Simulation summary

At the r2SCAN + SOC level, holes in the valence band of magnesium cadmium zinc oxide (Mg14CdZnO16) [Pmmm] shows a S (300 K, doping 1e+18 cm⁻³) of 529 uV/K, a S (300 K, doping 1e+19 cm⁻³) of 330 uV/K, a S (300 K, doping 1e+20 cm⁻³) of 135 uV/K and a S (300 K, doping 1e+21 cm⁻³) of 16 uV/K. According to r2SCAN+rVV10, C9H12N2O2S [P21] has an average net Bader charge per C atom of 0.05 e, an average net Bader charge per H atom of 0.12 e, an average net Bader charge per O atom of -1.41 e, an average net Bader charge per N atom of -1.40 e and an average net Bader charge per S atom of 3.71 e. At the r2SCAN+rVV10 level, GeHSe [Immm] shows a cell volume per atom of 21.1 Å3/atom. According to r2SCAN+U, ytterbium copper osmium oxide (Yb2CuOsO6) [C2/m] has an Yb 5d projected DOS at the Fermi level (states/eV per Yb atom) of 0.055, an Yb 4f projected DOS at the Fermi level (states/eV per Yb atom) of 4.72, a Cu 3d projected DOS at the Fermi level (states/eV per Cu atom) of 0.94, an Os 5d projected DOS at the Fermi level (states/eV per Os atom) of 0.44 and an O 2p projected DOS at the Fermi level (states/eV per O atom) of 0.10. At the r2SCAN + SOC level, n-type carriers in lithium monoarsenide [P21/c] (remark: The undoped crystal's own electrons and holes change the coefficient by 10 μV/K or more up to 10¹⁸ per cm³ at 600 K and up to 10¹⁹ at 900 K, and the second set's often at heavier doping and lower temperature too. Those values hang on the gap, and on giving electrons and holes the same relaxation time. r2SCAN usually makes a gap too narrow. HSE06 gives these bands a gap of 0.98 eV) shows a S (300 K, doping 1e+18 cm⁻³) of -485 uV/K, a S (300 K, doping 1e+19 cm⁻³) of -290 uV/K, a S (300 K, doping 1e+20 cm⁻³) of -117 uV/K and a S (300 K, doping 1e+21 cm⁻³) of -51 uV/K. At the r²SCAN level, a neutral missing tantalum atom in tantalum sulfide (Ta2S) [Pbcm] (8e site (0.1, 0.6, 0.59), under Ta-rich conditions) shows an unrelaxed E_form of 2.84 eV and a total moment difference (final − initial) of 0.0 μ_B. At the r²SCAN level, intermetallic TaCu5Au4 [P4/mmm] shows a per-atom electron population of the occupied Ta(5d) states of 4.2, an occupied Ta 5d band centre relative to EF of -2.51 eV, a per-atom electron population of the occupied Cu(3d) states of 9.7, an occupied Cu 3d band centre relative to EF of -2.87 eV, a per-atom electron population of the occupied Au(5d) states of 9.7 and an occupied Au 5d band centre relative to EF of -4.93 eV. According to DFT-LDA, gold has a DOS within ~0.2 eV of EF of 0.282 states/eV per atom and a mean Fermi velocity ⟨vF⟩ of 13.64 10⁵ m/s. At the HSE06 + SOC level, holes in the valence band of magnesium beryllium arsenide (MgBe2As2) [P-3m1] shows a S (900 K, doping 1e+18 cm⁻³) of 477 uV/K, a S (900 K, doping 1e+19 cm⁻³) of 391 uV/K, a S (900 K, doping 1e+20 cm⁻³) of 217 uV/K and a S (900 K, doping 1e+21 cm⁻³) of 92 uV/K. At the r²SCAN level, barium gallium iridium oxide (BaGaIrO6) [P312] shows an enthalpy of formation of -1.60 eV/atom. At the r2SCAN shifted to the HSE06 gap level, sodium cadmium zirconium fluoride (NaCdZr2F11) [C2/m] shows a direct absorption edge (α = 1 μm⁻¹) of 8.77 eV, a theoretical onset energy in excess of the band gap Eg of 0.50 eV, a direct absorption edge (α = 10 μm⁻¹) of 9.17 eV, an α at 589 nm (direct transitions only) of 0.00 per μm and an ideal PCE at 0.5 μm absorber thickness (direct transitions only) of 0.0 %. At the r²SCAN level, K2B4O5(OH)4·H2O [P-1] shows an electron effective mass at 22° from [1−10] of 0.56 m_0, an electron effective mass me* at 23° from a of 0.62 m_0 and a conduction-band effective mass at 19° from the normal to the (001) plane of 0.69 m_0. At the rMS-RPBEl level, Fe5Si2Ge [I4/mmm] (remark: doubtful: it includes the strain energy of another functional's geometry) shows an enthalpy of formation of -0.28 eV/atom. According to a dielectric-dependent hybrid + SOC, a Ba0.5Sr0.5TiO3/K0.5Ag0.5TaO3 heterostructure grown on K0.5Ag0.5TaO3(001) (remark: this method failed a lab check: barrier for electrons) has a conduction band offset Ec(K0.5Ag0.5TaO3) − Ec(Ba0.5Sr0.5TiO3) of 0.182 eV. At the PBEsol+DMFT at 600 K with a fixed double counting level, lanthanum cobalt palladium silicide (La3Co2Pd18Si6) [Immm] (double counting: fixed, bands: pbesol, kelvin: 600) shows a relative DMFT spectral weight of the magnetic ions at the poorer gap edge (taken as 0 for no gap or a gap set by a wide band) of 0.00 %. At the r²SCAN level, the (011) surface of niobium boride (Nb3B4) [Immm] (outermost layer half a layer of Nb, subsurface Nb and B) shows a mean in-plane tensile surface stress of 3.5 N/m.